Computed values

We ran PBEsol on Pr2S2Te in I4/mmm and found that its cell volume V is 266.8 Å³ and its number of atoms in the cell is 10. When orthorhombic RuGa2 in #70 is calculated with LDA, the cell volume V is 324.2 Å³, the number of atoms in the cell is 24 and the volume per atom is 13.51 Å³. When tetragonal La2Ag4LiMg in #123 is calculated with r2SCAN, the cell volume V is 188.8 Å³ and the number of atoms in the cell is 8. We ran HSE06 on monoclinic Hg8Cd7PdO16 in #14 and found that its cell volume V (64 atoms) is 1055 Å³ and its volume per atom is 16.49 Å³. We ran r2SCAN on orthorhombic TaNbSbO7F in #38 and found that its cell volume V is 264.2 Å³ and its number of formula units Z is 2. When cubic Sc2NiAg in #225 is calculated with OFR2, the cell volume V is 279.5 Å³ and the number of atoms in the cell is 16. We ran rigid-ion Morse (force field) on orthorhombic ordered Mg0.5Zn0.5O in #65 and found that its cell volume V is 198.0 Å³ and its number of atoms in the cell is 16. When tetragonal Re2Al in #139 is calculated with PBE, the cell volume V (Z = 2) is 86.76 Å³ and the volume per atom is 14.46 Å³. When orthorhombic Sr3Cu2Ge3 in #62 is calculated with r2SCAN, the cell volume V (32 atoms) is 783.4 Å³. When monoclinic SiSeS in #14 is calculated with vdW-DF3-opt2, the cell volume V is 294.1 Å³ and the number of formula units Z is 4. We ran HSE06 on monoclinic Cd2VO4 in #12 and found that its cell volume V (14 atoms) is 184.9 Å³. When monoclinic Ag2Ga2TeSe3 in #5 is calculated with HSE06+D3, the cell volume V is 403.2 Å³ and the number of atoms in the cell is 16. When Zn10S6TeSe3 in P1 is calculated with Stillinger-Weber (force field), the cell volume V (20 atoms) is 434.7 Å³. We ran r2SCAN on monoclinic Sc4SiSeS2 in #10 and found that its cell volume V is 153.0 Å³ and its number of atoms in the cell is 8. When BiGaSe2 in R-3m is calculated with r2SCAN+rVV10, the cell volume V (hexagonal axes) is 304.2 Å³, the number of formula units Z is 3 and the volume per atom is 25.35 Å³. When orthorhombic HfCl2 (hafnium(II) chloride) in #42 is calculated with vdW-DF2, the cell volume V is 274.7 Å³, the number of formula units Z is 4 and the volume per atom is 22.89 Å³. We ran PBEsol on chalcopyrite manganese germanium phosphide and found that its cell volume V is 308.3 Å³ and its number of formula units Z is 4. When tetragonal SrRuO3 (monostrontium ruthenate) in #140 is calculated with PBE, the cell volume V is 248.7 Å³, the number of atoms in the cell is 20 and the volume per atom is 12.43 Å³. We ran rVV10 on V3CrSe8 in P-3m1 (remark: doubtful) and found that its cell volume V is 250.0 Å³ and its number of formula units Z is 1. When orthorhombic CsTbCdSe3 in #63 is calculated with AM05, the cell volume V is 760.3 Å³ and the number of atoms in the cell is 24. When cubic Cs2AuGaCl6 in #225 is calculated with PET-MAD-S 1.6 (machine-learned potential), the cell volume V is 1088 Å³ and the number of formula units Z is 4. We ran optB88-vdW on monoclinic Sc4SSeTe4 in #8 and found that its cell volume V is 561.3 Å³ and its number of formula units Z is 2. We ran r2SCAN on D019 Ni3In and found that its cell volume V is 101.5 Å³ and its number of atoms in the cell is 8. We ran PET-OMAD-S (machine-learned potential) on rhombohedral Zr4NbC3N2 in #166 and found that its cell volume V (hexagonal axes) is 359.5 Å³, its number of formula units Z is 3 and its volume per atom is 11.98 Å³.